First-principles data

Crystal	Symmetry	Functional	Result
KHf5Se8	C2/m	DFT (r2SCAN)	unit-cell volume 674.0 Å³; number of atoms in the cell 28
Mg2Cd3S4Se	Imm2, #44	DFT-PBEsol	unit cell volume 489.5 Å³; number of formula units Z 2
zhangpeishanite (BaClF)	-	PBEsol, at 300 K with vibrations, on the crystal relaxed again in that	cell volume 138.2 Å³; number of formula units Z 2; volume per atom 23.04 Å³
YAgS2	R3m, #160	hybrid DFT (HSE06)	unit cell volume (hexagonal axes, Z = 3) 286.3 Å³
NaCaCdAs	F-43m	DFT (r2SCAN)	conventional cell volume (16 atoms) 386.4 Å³
Ba2IrGaN	P4/mmm, #123	r²SCAN+rVV10	cell volume V (Z = 1) 127.3 Å³
NaSnCl3	R3c, #161	DFT-PBEsol	unit cell volume (hexagonal axes) 844.6 Å³; number of formula units Z 6
CaPd5Si	P4/mmm, #123	DFT (r2SCAN)	unit cell volume (Z = 1) 114.0 Å³; volume per atom 16.29 Å³
ScInN2	Cmmm, #65	DFT (LDA)	volume of the unit cell 276.6 Å³; number of formula units Z 6
PrRhC2	Amm2, #38	DFT (r2SCAN)	unit cell volume 117.3 Å³; number of atoms in the cell 8; volume per atom 14.66 Å³
CoAlCl6	C2, #5	optB88-vdW	volume of the conventional unit cell 330.6 Å³; number of atoms in the cell 16; volume per atom 20.66 Å³
KCdAs	P4/nmm	DFT-PBEsol	volume of the conventional unit cell 161.0 Å³; number of atoms in the cell 6
Mg7Hf2Ni2	Cmmm, #65	DFT (r2SCAN)	cell volume V (Z = 2) 440.7 Å³
PtSn4	Ccce, #68	DFT (r2SCAN)	unit cell volume 479.9 Å³; number of formula units Z 4; volume per atom 24.00 Å³
Ti2Al	P-6m2	DFT (r2SCAN)	unit cell volume 250.1 Å³; number of atoms in the cell 15; volume per atom 16.67 Å³
NaSrCdInS4	P2/m, #10	r²SCAN+rVV10	volume of the conventional unit cell (8 atoms) 177.3 Å³
MgIr2Si4O12	P-1	r²SCAN+rVV10	unit cell volume 225.5 Å³; number of formula units Z 1
U2Zr	P6/mmm, #191	rMS-RPBEl	cell volume V (3 atoms) 59.62 Å³
Cr2O3F	Cc, #9	r²SCAN+U+rVV10	unit-cell volume 237.1 Å³; number of formula units Z 4; volume per atom 9.880 Å³
TlPbGaCl6	P3, #143	r²SCANh	unit cell volume 240.9 Å³; number of formula units Z 1; volume per atom 26.77 Å³
BaZn2Si	Cmcm	r²SCAN+SOC	volume of the unit cell (Z = 4) 366.4 Å³
Li6O2ClI	P4/mmm, #123	DFT-PBE	unit cell volume 130.8 Å³; number of formula units Z 1
Mn3RhN	Pm-3m, #221	SevenNet-0 (machine-learned potential)	conventional cell volume (Z = 1) 59.06 Å³
CrMoN2	Pmm2, #25	RPBE	volume of the conventional unit cell (Z = 1) 37.48 Å³; volume per atom 9.370 Å³